{"formula": "AcBN2", "sg": "Cmc21", "xc": "r2SCAN", "magnetic moment [μB per formula unit]": 0.00}
{"formula": "RaNiO3", "sg": "R-3m", "xc": "r²SCAN+U", "remark": "the magnetic order is undecided", "net magnetic moment [μB/formula unit]": 0.00}
{"formula": "Na3CoNi4O8", "sg": "C2/m", "xc": "r2SCAN", "remark": "another spin order may be lower", "magnetic moment [μB/formula unit]": 2.00}
{"formula": "silver thiophosphate (Ag3PS4)", "sg": "Pmn21", "xc": "HSE06", "total magnetic moment per formula unit [μB]": 0.00}
{"formula": "Ca2FeReO6", "sg": "P21/c", "xc": "r2SCAN", "net magnetic moment [μB per formula unit]": 0.00}
{"formula": "Y3Zn3N5", "sg": "R3m", "xc": "r2SCAN", "magnetic moment [μB per formula unit]": 0.00}
{"formula": "Ag5In2O6", "sg": "P-31m", "xc": "r2SCAN", "magnetic moment [μB/formula unit]": 0.00}
{"formula": "europium phosphate (EuPO4)", "sg": "P21/c", "xc": "r²SCAN+D4", "total spin moment [μB/formula unit]": 6.0}
{"formula": "KBePdF5", "sg": "C2/c", "xc": "r2SCAN", "net magnetisation per formula unit [μ_B]": 0.00}
{"formula": "Fe3Sc2Ga3S12", "sg": "P63", "xc": "r2SCAN", "remark": "the magnetic order is undecided", "magnetic moment [μB/formula unit]": 5.0}
{"formula": "Ca122 (CaFe2As2)", "sg": "P-3m1", "xc": "SCAN", "remark": "not the ground state", "magnetic moment [μB/formula unit]": 5.94}
{"formula": "Nd3Ni2Sb3O14", "sg": "C2", "xc": "r²SCAN+U", "remark": "4f moments left out", "net magnetic moment [μB/formula unit]": 0.00}
{"formula": "Mg2BeSi3N6", "sg": "P21", "xc": "r2SCAN", "net magnetic moment [μB/formula unit]": 0.00}
{"formula": "Rb2NiP2", "sg": "I4/mmm", "xc": "r2SCAN", "magnetic moment [μB/formula unit]": 0.00}
{"formula": "thallium pyrovanadate (Tl4V2O7)", "sg": "P-3m1", "xc": "r2SCAN", "total magnetic moment [μB per formula unit]": 0.00}
{"formula": "AlSeBr", "sg": "Pca21", "xc": "r²SCAN+rVV10", "total spin moment [μB per formula unit]": 0.00}
{"formula": "CuFeSb", "sg": "P4/nmm", "xc": "rVV10", "total magnetic moment [μB per formula unit]": 2.28}
{"formula": "RuCoNi2", "sg": "F-43m", "xc": "LDA (VWN)", "remark": "another spin order may be lower", "net magnetic moment [μB/formula unit]": 2.84}
{"formula": "TlBiSn6Te8", "sg": "Fm-3m", "xc": "r²SCAN+rVV10", "magnetic moment per formula unit [μB]": 0.00}
{"formula": "Ta7Rh3B8", "sg": "P6/mmm", "xc": "PBE", "magnetic moment per formula unit [μB]": 0.00}
{"formula": "Fe6As2P", "sg": "Amm2", "xc": "r2SCAN", "total spin moment per formula unit [μB]": 0.00}
{"formula": "KEuO2", "sg": "I-42d", "xc": "PBE", "total magnetic moment [μB per formula unit]": 6.0}
{"formula": "InCr5S8", "sg": "C2/m", "xc": "PBEsol", "remark": "other calculations of this phase find no net moment", "total spin moment per formula unit [μB]": 14.80}
{"formula": "VMoSe3Te", "sg": "Imm2", "xc": "optB88-vdW", "remark": "another spin order may be lower", "magnetic moment [μB/formula unit]": 0.89}